{"compound": "CaPtSi3", "space_group": "I4mm", "method": "PBEsol", "cell volume V [Å³]": 173.7, "number of formula units Z": 2, "volume per atom [Å³]": 17.37}
{"compound": "tetragonal Rb2KTaSe4", "space_group": "I-42m", "method": "r2SCAN", "unit cell volume (Z = 2) [Å³]": 561.0}
{"compound": "ZrTiSn2O6", "space_group": "R3", "method": "HSE06", "conventional cell volume (hexagonal axes) [Å³]": 552.9, "number of formula units Z": 3}
{"compound": "cubic Yb", "space_group": "Fm-3m", "method": "RPBE", "volume of the conventional unit cell [Å³]": 154.3, "number of atoms in the cell": 4}
{"compound": "Sr2ZrSnO6", "space_group": "I4/m", "method": "vdW-DF", "volume of the unit cell [Å³]": 290.6, "number of atoms in the cell": 20, "volume per atom [Å³]": 14.53}
{"compound": "orthorhombic BeCrO3", "space_group": "Pmn21", "method": "r2SCAN", "unit cell volume (Z = 16) [Å³]": 674.4}
{"compound": "orthorhombic CdBe3Se4", "space_group": "Pmn21", "method": "r²SCAN+rVV10", "volume of the unit cell [Å³]": 311.2, "number of formula units Z": 2, "volume per atom [Å³]": 19.45}
{"compound": "orthorhombic La3InGe", "space_group": "Fmmm", "method": "LDA", "volume of the conventional unit cell (40 atoms) [Å³]": 1137}
{"compound": "ε-TaN", "space_group": "P-62m", "method": "PBE", "unit cell volume [Å³]": 69.23, "number of atoms in the cell": 6}
{"compound": "tetragonal MgC2", "space_group": "P42/mnm", "method": "LDA", "unit-cell volume (6 atoms) [Å³]": 72.94}
{"compound": "orthorhombic NbTi3Si2Ge2", "space_group": "Pmmm", "method": "PET-OMat-S (machine-learned potential)", "volume of the unit cell (8 atoms) [Å³]": 126.4, "volume per atom [Å³]": 15.80}
{"compound": "infinite-layer CaCuO2", "method": "WC", "volume of the unit cell [Å³]": 46.30, "number of formula units Z": 1}